Computed values

1. pyrophanite (MnTiO3) (space group R-3), temperature: 300: Boltzmann equation in the hybrid HSE06 mean width of the phonons, as a share of their frequency, at 300 K by the Boltzmann equation in HSE06 2.89 %, share of the lattice thermal conductivity that is tunnelling between modes at 300 K by the Boltzmann equation in HSE06 7.60 %